Computed values

Q: What does r2SCAN shifted to the HSE06 gap+SOC give for FrLa3F10 (Fm-3m)?
A: The static index of refraction (electronic only) is 1.56, the ion-clamped dielectric constant is 2.43, the refractive index n (λ = 589 nm) is 1.57, the V-number is 89, the photon energy hν at the 1 per micron onset of direct absorption is 8.91 eV and the calculated absorption onset relative to the band gap is 0.21 eV.

Q: What does r2SCAN+U shifted to the HSE06 gap give for Li2Ni3O6 (P-1)?
A: The static index of refraction (electronic only) is 2.55, the ion-clamped dielectric constant is 6.49, the refractive index n (λ = 589 nm) is 3.01, the long-wavelength birefringence is 0.488, the birefringence (λ = 589 nm) is 0.584 and the photon energy hν at the 1 per micron onset of direct absorption is 2.10 eV.

Q: What does r2SCAN+rVV10 shifted to the HSE06 gap give for monoclinic Ag2 As2 Na3 Rb1 (Pm)?
A: The static index of refraction (electronic only) is 2.91, the ion-clamped dielectric constant is 8.46, the refractive index n (λ = 589 nm) is 3.52, the long-wavelength birefringence is 0.656, the birefringence (λ = 589 nm) is 0.841 and the photon energy hν at the 1 per micron onset of direct absorption is 1.59 eV.

Task: estimate the r2SCAN shifted to the HSE06 gap result for K3EuSi3O8(OH)2 (Pnma).
Answer: static index of refraction (electronic only) 1.53, ion-clamped dielectric constant 2.35, refractive index n (λ = 589 nm) 1.54, long-wavelength birefringence 0.032, birefringence (λ = 589 nm) 0.036 and V-number 68

Task: estimate the r2SCAN+rVV10 shifted to the HSE06 gap result for monoclinic Bi1 Cu1 Se3 Sn1 (P2$_{1}$/m).
Answer: static index of refraction (electronic only) 4.31, ion-clamped dielectric constant 18.6, refractive index n (λ = 589 nm) 5.30, long-wavelength birefringence 0.849, birefringence (λ = 589 nm) 1.061 and photon energy hν at the 1 per micron onset of direct absorption 1.33 eV

Q: What does r2SCAN+rVV10 shifted to the HSE06 gap give for monoclinic Bi2 Na3 Sc1 Se6 (C2/m)?
A: The static index of refraction (electronic only) is 2.95, the ion-clamped dielectric constant is 8.70, the refractive index n (λ = 589 nm) is 3.42, the long-wavelength birefringence is 0.336, the birefringence (λ = 589 nm) is 0.610 and the photon energy hν at the 1 per micron onset of direct absorption is 2.66 eV.

Q: What does r2SCAN shifted to the HSE06 gap give for tetragonal N2 O2 Sr2 U1 (I4/mmm)?
A: The static index of refraction (electronic only) is 2.37, the ion-clamped dielectric constant is 5.64, the refractive index n (λ = 589 nm) is 2.58, the long-wavelength birefringence is 0.357, the birefringence (λ = 589 nm) is 0.538 and the photon energy hν at the 1 per micron onset of direct absorption is 2.55 eV.

Q: What does r2SCAN shifted to the HSE06 gap give for monoclinic Lu$_{2}$O$_{2}$(SO$_{4}$) (lutetium oxysulfate) (C2/c)?
A: The static index of refraction (electronic only) is 1.88, the ion-clamped dielectric constant is 3.52, the refractive index n (λ = 589 nm) is 1.90, the long-wavelength birefringence is 0.049, the birefringence (λ = 589 nm) is 0.052 and the V-number is 65.

Q: What does r2SCAN+rVV10 shifted to the HSE06 gap give for tetragonal Cd2 Cl7 Cs2 Rb1 (I4/mmm)?
A: The static index of refraction (electronic only) is 1.72, the ion-clamped dielectric constant is 2.96, the refractive index n (λ = 589 nm) is 1.75, the long-wavelength birefringence is 0.005, the birefringence (λ = 589 nm) is 0.006 and the V-number is 36.

Q: What does r2SCAN shifted to the HSE06 gap give for tetragonal In1 O6 Sr2 Ta1 (I4/m)?
A: The static index of refraction (electronic only) is 1.97, the ion-clamped dielectric constant is 3.87, the refractive index n (λ = 589 nm) is 2.00, the long-wavelength birefringence is 0.016, the birefringence (λ = 589 nm) is 0.017 and the V-number is 40.

Q: What does r2SCAN+rVV10 shifted to the HSE06 gap give for Na2Zr(OH)6 (P-3)?
A: The static index of refraction (electronic only) is 1.62, the ion-clamped dielectric constant is 2.62, the refractive index n (λ = 589 nm) is 1.64, the long-wavelength birefringence is 0.027, the birefringence (λ = 589 nm) is 0.027 and the V-number is 51.

Q: What does r2SCAN shifted to the HSE06 gap give for KCu2(SO4)2(OH)2 (C2/m)?
A: The static index of refraction (electronic only) is 1.93, the ion-clamped dielectric constant is 3.73, the refractive index n (λ = 589 nm) is 2.26, the long-wavelength birefringence is 0.410, the birefringence (λ = 589 nm) is 0.918 and the photon energy hν at the 1 per micron onset of direct absorption is 2.21 eV.

Q: What does r2SCAN+rVV10 shifted to the HSE06 gap give for orthorhombic Ba1 Cu1 La1 Se1 Te2 (Cmcm)?
A: The static index of refraction (electronic only) is 2.75, the ion-clamped dielectric constant is 7.55, the refractive index n (λ = 589 nm) is 3.16, the long-wavelength birefringence is 0.035, the birefringence (λ = 589 nm) is 0.128 and the photon energy hν at the 1 per micron onset of direct absorption is 2.06 eV.

Q: What does r2SCAN+rVV10 shifted to the HSE06 gap give for rhombohedral PbZrO$_{3}$ (PZO) (R-3)?
A: The static index of refraction (electronic only) is 2.17, the ion-clamped dielectric constant is 4.69, the refractive index n (λ = 589 nm) is 2.24, the long-wavelength birefringence is 0.083, the birefringence (λ = 589 nm) is 0.087 and the V-number is 22.
Experimentally, PbZrO3 (Pbam) has a refractive index of 2.2 (at 589 nm, greatest principal value) and an electronic permittivity of 4.8.

Task: estimate the r2SCAN+rVV10 shifted to the HSE06 gap result for orthorhombic Bi2 Cs2 Li1 Y1 (Ibam).
Answer: static index of refraction (electronic only) 2.68, ion-clamped dielectric constant 7.16, refractive index n (λ = 589 nm) 3.38, long-wavelength birefringence 0.203, birefringence (λ = 589 nm) 0.398 and photon energy hν at the 1 per micron onset of direct absorption 1.91 eV

Task: estimate the r2SCAN+U shifted to the HSE06 gap result for tetragonal Cs3 F5 O1 V1 (I4mm).
Answer: static index of refraction (electronic only) 1.57, ion-clamped dielectric constant 2.45, refractive index n (λ = 589 nm) 1.58, long-wavelength birefringence 0.111, birefringence (λ = 589 nm) 0.121 and V-number 59

Task: estimate the r2SCAN shifted to the HSE06 gap result for BaSi7N10 (Pc).
Answer: static index of refraction (electronic only) 1.97, ion-clamped dielectric constant 3.89, refractive index n (λ = 589 nm) 2.00, long-wavelength birefringence 0.015, birefringence (λ = 589 nm) 0.016 and V-number 45

Q: What does r2SCAN+rVV10 shifted to the HSE06 gap give for CuAu-ordered InAlAs2 (P-4m2)?
A: The static index of refraction (electronic only) is 3.07, the ion-clamped dielectric constant is 9.42, the refractive index n (λ = 589 nm) is 3.50, the long-wavelength birefringence is 0.013, the birefringence (λ = 589 nm) is 0.085 and the photon energy hν at the 1 per micron onset of direct absorption is 1.60 eV.

Task: estimate the r2SCAN+rVV10 shifted to the HSE06 gap result for monoclinic Ge2 K2 Se5 (P2$_{1}$/m).
Answer: static index of refraction (electronic only) 2.21, ion-clamped dielectric constant 4.90, refractive index n (λ = 589 nm) 2.36, long-wavelength birefringence 0.038, birefringence (λ = 589 nm) 0.053 and V-number 10

Q: What does r2SCAN shifted to the HSE06 gap give for Cs2OsO2F4 (I4/mmm)?
A: The static index of refraction (electronic only) is 1.68, the ion-clamped dielectric constant is 2.81, the refractive index n (λ = 589 nm) is 1.71, the long-wavelength birefringence is 0.367, the birefringence (λ = 589 nm) is 0.416 and the V-number is 29.

Q: What does r2SCAN+rVV10 shifted to the HSE06 gap give for tetragonal As4 Ba4 Hf1 (P4$_{2}$/nmc)?
A: The static index of refraction (electronic only) is 2.82, the ion-clamped dielectric constant is 7.97, the refractive index n (λ = 589 nm) is 3.49, the long-wavelength birefringence is 0.063, the birefringence (λ = 589 nm) is 0.115 and the photon energy hν at the 1 per micron onset of direct absorption is 1.58 eV.

Task: estimate the r2SCAN+rVV10 shifted to the HSE06 gap result for triclinic Er6 I10 Ir1 (P-1).
Answer: static index of refraction (electronic only) 2.79, ion-clamped dielectric constant 7.77 and refractive index n (λ = 589 nm) 2.67

Task: estimate the r2SCAN shifted to the HSE06 gap result for orthorhombic K1 O6 Sb1 W1 (Ima2).
Answer: static index of refraction (electronic only) 1.91, ion-clamped dielectric constant 3.64, refractive index n (λ = 589 nm) 1.96, long-wavelength birefringence 0.025, birefringence (λ = 589 nm) 0.033 and V-number 26

Task: estimate the r2SCAN shifted to the HSE06 gap result for BaLa2BeO5 (P21/c).
Answer: static index of refraction (electronic only) 2.02, ion-clamped dielectric constant 4.10, refractive index n (λ = 589 nm) 2.06, long-wavelength birefringence 0.035, birefringence (λ = 589 nm) 0.037 and V-number 41